La3ScO (Pm-3m, No. 221) was studied in DFT (LDA), where its mean density of states in a window of roughly ±0.2 eV centred on E_F equals 0.885 states/eV per atom, its Hill-averaged shear modulus G_H equals 36.22 GPa, its Young's modulus (Voigt–Reuss–Hill average) equals 92.20 GPa, its elastic stiffness coefficient c11 equals 114.8 GPa, its elastic stiffness coefficient c12 equals 43.97 GPa and its elastic stiffness coefficient c44 equals 36.76 GPa.